Compound	Symmetry	Case	Method	Remark	Result
Ru-1212 (Sr<sub>2</sub>GdCu<sub>2</sub>RuO<sub>8</sub>)	#127	-	DFT-r2SCAN	metallic, and in good metals electrons carry most of the heat	bulk-to-shear modulus ratio 1.98; v<sub>l</sub> 6.07 km s⁻¹; transverse sound velocity 3.33 km s⁻¹; mean acoustic wave velocity 3.72 km s⁻¹; characteristic Debye temperature Θ 482 K; minimum lattice thermal conductivity κ<sub>min</sub> 1.3 W/(m K)
Sr<sub>3</sub>CaN<sub>2</sub>Cl<sub>2</sub>	#8	(101) surface	DFT-r2SCAN	-	E<sub>surf</sub> 0.50 J/m^2
Ba<sub>3</sub>AsP<sub>2</sub>	#189	-	r2SCAN+rVV10	-	first-neighbor distance r(P–P) 2.31 angstrom; first-neighbor distance r(As–As) 2.45 angstrom; Ba–P nearest-neighbor distance 3.18 angstrom; Ba–As nearest-neighbor distance 3.31 angstrom
Ni(111) coating on NbN(110)	-	-	r2SCAN+rVV10	-	equilibrium wetting angle θ<sub>eq</sub> 58.1 deg; interface spacing 2.09 angstrom
Rb2OsF6	P-3m1	-	DFT-r2SCAN	-	spacing between the uppermost valence band and the next one of like spin 0.61 eV
perovskite SrHfS<sub>3</sub>	#62	-	DFT-r2SCAN	-	VB1–VB2 splitting 0.03 eV
Ba2VO3F	Pmmn	-	r2SCAN+U	-	specific isochoric heat capacity c<sub>v</sub> at T = 298 K 0.381 kJ/(kg K)
CsRbPbBr<sub>4</sub>	#107	-	r2SCAN+rVV10 shifted to the HSE06 gap	-	photon energy at which the direct absorption coefficient reaches 1 μm⁻¹ 2.78 eV; calculated energy difference ΔE (absorption onset minus band gap) 0.00 eV; photon energy at which the direct absorption coefficient reaches 10 μm⁻¹ 3.39 eV; direct-transition absorption coefficient α(589 nm) 0.00 per μm; theoretical maximum power conversion efficiency of a 0.5 μm thick solar cell from direct absorption 7.3 %